AgIrO3 (P-1); r²SCAN; volume 13.2 Å³ per atom
strontium palladium gold nitride Sr2PdAuN (P4/mmm); PET-MAD-S 1.6 (machine-learned potential); volume 22.4 Å³ per atom
intermetallic Sc5ZrCu4 (P4mm); r²SCAN; volume 18.4 Å³ per atom
intermetallic BaCa2Ag (P4/mmm); r²SCAN; volume 37.9 Å³ per atom